DFT results

Q: What does GW (G0W0 from r2SCAN) give for BaSrTi2O6 (I4mm)?
A: The theoretical band gap is 3.56 eV.
Experiment gives Ba0.5Sr0.5TiO3 (alloy, Pm-3m) an optical gap of 3.05 eV (film, spin-coated at 5500 rpm on Si(100), annealed 850 C, reflectance Tauc plot).